Calculated properties

orthorhombic C₄H₆N₂Te₂Ge [Pmmn] / rVV10 / unit cell volume (30 atoms): 481.1 Å³
Zr4HfN5 [R-3m] / PBEsol / conventional cell volume (hexagonal axes, 30 atoms): 351.2 Å³
orthorhombic silver selenogallate (AgGaSe₂) [Pmn2₁] / r2SCAN+rVV10 / conventional cell volume: 198.2 Å³ / number of formula units Z: 2 / volume per atom: 24.78 Å³
chalcopyrite BeSnAs₂ / r2SCAN / unit cell volume: 356.5 Å³ / number of atoms in the cell: 16
Ti2Rh4NiPd [Cmmm] / r2SCAN / cell volume V (16 atoms): 219.5 Å³ / volume per atom: 13.72 Å³
monoclinic Zr₂Te₅S [Pm] / r2SCAN+D4 / unit cell volume (8 atoms): 232.3 Å³
tetragonal Ba₃SrB₈S₁₆ [P422] / r2SCAN / unit cell volume: 590.2 Å³ / number of formula units Z: 1 / volume per atom: 21.08 Å³
tetragonal trilithium antimonide (Li₃Sb) [P4/mmm] / PBEsol / cell volume: 71.69 Å³ / number of atoms in the cell: 4
orthorhombic CdHg₃S₂Te₂ [Amm2] / PET-MAD-S 1.6 (machine-learned potential) / cell volume: 487.6 Å³ / number of atoms in the cell: 16
hexagonal NaBeP [P-6m2] / PBEsol / cell volume (Z = 1): 51.50 Å³ / volume per atom: 17.17 Å³
rhombohedral NaBiHf₂O₆ [R3] / r2SCAN / unit cell volume (hexagonal axes): 402.1 Å³ / number of formula units Z: 3
monoclinic PdAu₆Al₂ [C2/m] / r2SCAN / unit cell volume (Z = 2): 302.6 Å³
CsRbPtCl6 [F-43m] / MACE-MPA-0 (machine-learned potential) / unit cell volume: 1172 Å³ / number of formula units Z: 4
rhombohedral magnesium silicon nitride (MgSiN₂) [R3m] / BLYP / unit cell volume (hexagonal axes): 138.1 Å³ / number of formula units Z: 3
CsSbO2 [C2/c] / r2SCAN / unit-cell volume (16 atoms): 385.8 Å³
luzonite-type In₃GaAs₄ [P-43m] / r2SCAN / conventional cell volume: 215.7 Å³ / number of formula units Z: 1